{"compound": "Cu13SnVAs2S16", "space_group": "Cc", "method": "DFT-r2SCAN", "mean Bader basin volume (Cu) [Å³]": 13.4, "mean Bader basin volume (Sn) [Å³]": 17.8, "mean Bader basin volume (V) [Å³]": 9.3, "mean Bader basin volume (As) [Å³]": 15.9, "mean Bader basin volume (S) [Å³]": 22.6}